Calculated properties

We ran optB88-vdW on FeBiO3 (P4mm) (+3% uniaxial strain along [100]) and found that its total magnetic moment per atom is 0.00 μB/atom. When FeBiO3 (perovskite) is measured, the saturation moment per atom is 0.01 μB (in a saturating field, 5 K, weak ferromagnetism of canted antiferromagnet, epitaxial film, SQUID magnetometry).

We ran DFT (r2SCAN) on FeTaB4(11-20) (P6/mmm) (7.7 Å film) and found that its total magnetic moment per atom is 0.32 μB/atom.

We ran DFT (r2SCAN) on Mn2PuCeAs2O2 (P4mm) and found that its total magnetic moment per atom is 0.51 μB/atom.

We ran r2SCAN+U on Fe5AgO8 (P4332) and found that its total magnetic moment per atom is 0.36 μB/atom.

When AgVZr2 (P4/mmm) is calculated with DFT (r2SCAN), the total magnetic moment per atom is 0.00 μB/atom.

When spinel CdCr2Se4 (Fd-3m) is calculated with r2SCAN+U, the total magnetic moment per atom is 0.86 μB/atom. Experiment gives it a saturation moment per atom of 0.849 μB (spinel, single crystal, 4.2 K, flux grown).

When Mn2YbGe2 (I4/mmm) is calculated with DFT (r2SCAN) (remark: not the ground state; 4f moments left out), the total magnetic moment per atom is 1.52 μB/atom.

When CrHfZr4N6 (C2/m) is calculated with DFT (PBEsol), the total magnetic moment per atom is 0.11 μB/atom.